Calculated properties

With r²SCAN+rVV10, we obtain for HoSbTe (P4/nmm, No. 129) (remark: 4f moments left out) a total magnetic moment of 0.00 μB/formula unit. Calculations on the Zr-Co-Sn compound ZrCoSn (P-62m, No. 189) with r2SCAN yield a total magnetic moment of 0.00 μB/formula unit. With HSE06, we obtain for Na2Zn2S3 (sodium zinc sulfide) (P21/c, No. 14) a total magnetic moment of 0.00 μB/formula unit. With r²SCAN+rVV10, we obtain for AuGaTe2 (gold gallium telluride) (Ibam, No. 72) a total magnetic moment of 0.00 μB/formula unit. With r²SCAN+rVV10, we obtain for TlHg2Br5 (thallium mercury bromide) (P21/m, No. 11) a total magnetic moment of 0.00 μB/formula unit. Calculations on MgH2F4 (Fdd2) with r²SCAN+rVV10 yield a total magnetic moment of 0.00 μB/formula unit. With r²SCAN+rVV10, we obtain for C14H13CuN5O2 (P-1, No. 2) a total magnetic moment of 0.00 μB/formula unit. Calculations on the Ta-Mn-Fe compound TaMnFe4 (P63mc, No. 186) with rSCAN (remark: another spin order may be lower) yield a total magnetic moment of 11.34 μB/formula unit.